Calculated properties

Within r²SCAN+rVV10, Ti2TaS6 (space group P-31m, No. 162) is found to have an energy per unit area required to peel a layer from the bulk of 22.2 meV Å⁻², an exfoliation energy of 74 meV/atom, a monolayer density of states at the Fermi level of 0.42 per eV per atom, a Φ_monolayer of 5.53 eV and an overall nucleus-to-nucleus thickness of the 2D sheet of 2.90 Å.